{"compound": "Ni₃Y₂Ge₂", "space_group": "C2/m, no. 12", "method": "DFT-r2SCAN", "reflectivity at 450 nm [%]": 43, "reflectivity at 550 nm [%]": 53, "reflectivity at 633 nm [%]": 50, "reflectivity at 650 nm [%]": 51}
{"compound": "Ga₂AgPd₃", "space_group": "P4/mmm, no. 123", "method": "DFT-r2SCAN", "reflectivity at 450 nm [%]": 47, "reflectivity at 550 nm [%]": 56, "reflectivity at 633 nm [%]": 63, "reflectivity at 650 nm [%]": 64}